formula & space group & functional & result \\
\hline
Zr2Ti2C3 & #166 & PBEsol & lowest optical phonon at the zone centre (negative if imaginary) 121.5 cm⁻¹; resistivity from phonons at 300 K (in the basal plane) 47.48 μΩ cm; resistivity from phonons at 300 K (along c) 116.4 μΩ cm; electron-phonon coupling constant λ 0.542; electrons' mean free path at 300 K 4.254 nm \\
K2NaLiSSe & Pmm2 & WC & lowest optical phonon at the zone centre (negative if imaginary) 81.11 cm⁻¹ \\